DFT results

r2SCAN meta-GGA run on In6 Sn1 [R-3, No. 148] finished: number of electrons in occupied 5s states per In atom = 1.3, barycentre of the filled part of the In 5s band referenced to the Fermi energy = -4.73 eV, number of electrons in occupied 5p states per In atom = 1.7, barycentre of the filled part of the In 5p band referenced to the Fermi energy = -3.49 eV, number of electrons in occupied 5s states per Sn atom = 1.5, barycentre of the filled part of the Sn 5s band referenced to the Fermi energy = -6.76 eV
r2SCAN meta-GGA run on Hg3 Y1 [P6_3/mmc, No. 194] finished: number of electrons in occupied 4d states per Y atom = 2.7, barycentre of the filled part of the Y 4d band referenced to the Fermi energy = -2.36 eV, number of electrons in occupied 5d states per Hg atom = 9.9, barycentre of the filled part of the Hg 5d band referenced to the Fermi energy = -7.71 eV
r2SCAN+rVV10 run on C34H28N6O2 [P-1, No. 2] finished: number of electrons in occupied 2p states per C atom = 2.8, VBM-referenced center of mass of the occupied C 2p partial DOS = -4.83 eV, number of electrons in occupied 1s states per H atom = 0.7, VBM-referenced center of mass of the occupied H 1s partial DOS = -5.56 eV, number of electrons in occupied 2p states per O atom = 4.3, VBM-referenced center of mass of the occupied O 2p partial DOS = -4.58 eV
r2SCAN+rVV10 run on K2TlLaI6 [R3] finished: number of electrons in occupied 3p states per K atom = 6.0, VBM-referenced center of mass of the occupied K 3p partial DOS = -12.82 eV, number of electrons in occupied 6s states per Tl atom = 2.0, VBM-referenced center of mass of the occupied Tl 6s partial DOS = -3.71 eV, number of electrons in occupied 6p states per Tl atom = 0.9, number of electrons in occupied 5d states per La atom = 1.7
r2SCAN meta-GGA run on Al9 Ir3 La2 [Cmcm, No. 63] finished: number of electrons in occupied 5d states per La atom = 2.6, barycentre of the filled part of the La 5d band referenced to the Fermi energy = -2.43 eV, number of electrons in occupied 4f states per La atom = 0.2, barycentre of the filled part of the La 4f band referenced to the Fermi energy = -1.80 eV, number of electrons in occupied 5d states per Ir atom = 8.1, barycentre of the filled part of the Ir 5d band referenced to the Fermi energy = -2.97 eV
r2SCAN meta-GGA run on Al12 La1 Mg16 [R3m, No. 160] finished: number of electrons in occupied 5d states per La atom = 3.1, barycentre of the filled part of the La 5d band referenced to the Fermi energy = -2.23 eV, number of electrons in occupied 4f states per La atom = 0.1, barycentre of the filled part of the La 4f band referenced to the Fermi energy = -1.46 eV, number of electrons in occupied 3p states per Al atom = 2.9, barycentre of the filled part of the Al 3p band referenced to the Fermi energy = -3.13 eV
r2SCAN meta-GGA run on Cu1 O1 Sb1 Y1 [P4/nmm, No. 129] finished: number of electrons in occupied 5p states per Sb atom = 4.0, barycentre of the filled part of the Sb 5p band referenced to the Fermi energy = -2.71 eV, number of electrons in occupied 2p states per O atom = 4.9, barycentre of the filled part of the O 2p band referenced to the Fermi energy = -4.66 eV
r2SCAN+rVV10 run on Bi5 Ca2 Pd3 [Cmc2_1, No. 36] finished: number of electrons in occupied 4d states per Pd atom = 9.4, barycentre of the filled part of the Pd 4d band referenced to the Fermi energy = -3.28 eV, number of electrons in occupied 6s states per Bi atom = 1.9, barycentre of the filled part of the Bi 6s band referenced to the Fermi energy = -11.18 eV, number of electrons in occupied 6p states per Bi atom = 3.5, barycentre of the filled part of the Bi 6p band referenced to the Fermi energy = -3.21 eV
r2SCAN meta-GGA run on Ca2 Pd1 Zn6 [P-3m1, No. 164] finished: number of electrons in occupied 4d states per Pd atom = 9.6, barycentre of the filled part of the Pd 4d band referenced to the Fermi energy = -3.17 eV, number of electrons in occupied 3d states per Zn atom = 10, barycentre of the filled part of the Zn 3d band referenced to the Fermi energy = -7.52 eV
r2SCAN meta-GGA run on Rh2 Tc1 Ti3 [P4/mmm, No. 123] finished: number of electrons in occupied 3d states per Ti atom = 2.8, barycentre of the filled part of the Ti 3d band referenced to the Fermi energy = -2.69 eV, number of electrons in occupied 4d states per Tc atom = 6.3, barycentre of the filled part of the Tc 4d band referenced to the Fermi energy = -2.54 eV, number of electrons in occupied 4d states per Rh atom = 8.3, barycentre of the filled part of the Rh 4d band referenced to the Fermi energy = -3.59 eV
r2SCAN meta-GGA run on Hf2 In3 N3 Ti4 [C2/c, No. 15] finished: number of electrons in occupied 5d states per Hf atom = 2.8, barycentre of the filled part of the Hf 5d band referenced to the Fermi energy = -3.18 eV, number of electrons in occupied 3d states per Ti atom = 2.7, barycentre of the filled part of the Ti 3d band referenced to the Fermi energy = -2.42 eV, number of electrons in occupied 5s states per In atom = 1.1, barycentre of the filled part of the In 5s band referenced to the Fermi energy = -6.05 eV
r2SCAN+rVV10 run on Cu1 Ga1 Hg2 Te4 [I-4, No. 82] finished: number of electrons in occupied 3d states per Cu atom = 9.8, VBM-referenced center of mass of the occupied Cu 3d partial DOS = -2.28 eV, number of electrons in occupied 5d states per Hg atom = 10, VBM-referenced center of mass of the occupied Hg 5d partial DOS = -7.29 eV, number of electrons in occupied 4s states per Ga atom = 1.2, VBM-referenced center of mass of the occupied Ga 4s partial DOS = -7.55 eV
r2SCAN+rVV10 run on FeVTe4 [Pmn21] finished: number of electrons in occupied 3d states per Fe atom = 6.7, barycentre of the filled part of the Fe 3d band referenced to the Fermi energy = -2.99 eV, number of electrons in occupied 3d states per V atom = 3.9, barycentre of the filled part of the V 3d band referenced to the Fermi energy = -1.87 eV, number of electrons in occupied 5s states per Te atom = 1.9, barycentre of the filled part of the Te 5s band referenced to the Fermi energy = -11.50 eV
r2SCAN+rVV10 run on Ba3LaLuS6 [R-3c] finished: number of electrons in occupied 4f states per Lu atom = 14, VBM-referenced center of mass of the occupied Lu 4f partial DOS = -3.26 eV, number of electrons in occupied 3p states per S atom = 5.1, VBM-referenced center of mass of the occupied S 3p partial DOS = -1.36 eV
r2SCAN+U run on Co1 La2 O6 Pd1 [P2_1/c, No. 14] finished: number of electrons in occupied 4d states per Pd atom = 7.9, VBM-referenced center of mass of the occupied Pd 4d partial DOS = -3.86 eV, number of electrons in occupied 2p states per O atom = 4.9, VBM-referenced center of mass of the occupied O 2p partial DOS = -2.86 eV
r2SCAN+rVV10 run on C8H24Cl4N2Pd [P4_2/mnm, No. 136] finished: number of electrons in occupied 2p states per N atom = 2.3, VBM-referenced center of mass of the occupied N 2p partial DOS = -6.61 eV, number of electrons in occupied 1s states per H atom = 0.6, VBM-referenced center of mass of the occupied H 1s partial DOS = -5.73 eV, number of electrons in occupied 4d states per Pd atom = 8.8, VBM-referenced center of mass of the occupied Pd 4d partial DOS = -1.45 eV
r2SCAN meta-GGA run on B-Ta2O5 [C2/c] finished: number of electrons in occupied 5d states per Ta atom = 2.3, VBM-referenced center of mass of the occupied Ta 5d partial DOS = -3.71 eV, number of electrons in occupied 2p states per O atom = 4.9, VBM-referenced center of mass of the occupied O 2p partial DOS = -2.45 eV
r2SCAN+rVV10 run on As1 H1 Sr2 [P2_1/c, No. 14] finished: number of electrons in occupied 4s states per As atom = 1.8, VBM-referenced center of mass of the occupied As 4s partial DOS = -8.97 eV, number of electrons in occupied 4p states per As atom = 5.0, VBM-referenced center of mass of the occupied As 4p partial DOS = -0.86 eV, number of electrons in occupied 1s states per H atom = 1.6, VBM-referenced center of mass of the occupied H 1s partial DOS = -3.04 eV
r2SCAN+U run on Sr2ZrMoO6 [P21/c] finished: number of electrons in occupied 4d states per Zr atom = 1.9, VBM-referenced center of mass of the occupied Zr 4d partial DOS = -4.41 eV, number of electrons in occupied 4d states per Mo atom = 3.7, VBM-referenced center of mass of the occupied Mo 4d partial DOS = -3.85 eV, number of electrons in occupied 2p states per O atom = 5.1, VBM-referenced center of mass of the occupied O 2p partial DOS = -3.48 eV
r2SCAN meta-GGA run on O8 S2 Sn1 Sr1 [P-3, No. 147] finished: number of electrons in occupied 2p states per O atom = 4.9, VBM-referenced center of mass of the occupied O 2p partial DOS = -3.50 eV
r2SCAN+rVV10 run on (H3O)2SnF6·2H2O [P2_1/c, No. 14] finished: number of electrons in occupied 1s states per H atom = 0.4, VBM-referenced center of mass of the occupied H 1s partial DOS = -6.20 eV, number of electrons in occupied 2p states per F atom = 5.6, VBM-referenced center of mass of the occupied F 2p partial DOS = -1.80 eV
r2SCAN meta-GGA run on WAl6Ge [Pm-3] finished: number of electrons in occupied 4p states per Ge atom = 2.8, barycentre of the filled part of the Ge 4p band referenced to the Fermi energy = -3.90 eV
r2SCAN meta-GGA run on Rb2CuAuF6 [I4/mmm] finished: number of electrons in occupied 2p states per F atom = 5.7, VBM-referenced center of mass of the occupied F 2p partial DOS = -4.26 eV
r2SCAN+rVV10 run on C13H6HgN4OS2 [C2/c, No. 15] finished: number of electrons in occupied 2p states per N atom = 3.5, VBM-referenced center of mass of the occupied N 2p partial DOS = -3.15 eV, number of electrons in occupied 1s states per H atom = 0.7, VBM-referenced center of mass of the occupied H 1s partial DOS = -5.67 eV, number of electrons in occupied 3p states per S atom = 4.3, VBM-referenced center of mass of the occupied S 3p partial DOS = -2.46 eV